DFT results

crystal, space group, case, theory, remark, ΔE_sub [eV]
Ag5Pb2O6, #162, "C on the O site, 1-in-12 replacement", MACE-MPA-0 (machine-learned potential), -, 4.95
SrPt2CuGa, #119, "Cd on the Cu site, 1-in-5 replacement", BEEF-vdW, doubtful: it includes the strain energy of another functional's geometry, -0.06
FePt2Ni, #123, "Cu on the Fe site, 1-in-8 replacement", MACE-MPA-0 (machine-learned potential), -, 0.26
SrAuSi, #187, "Pb on the Si site, 1-in-8 replacement", r²SCAN, -, 0.24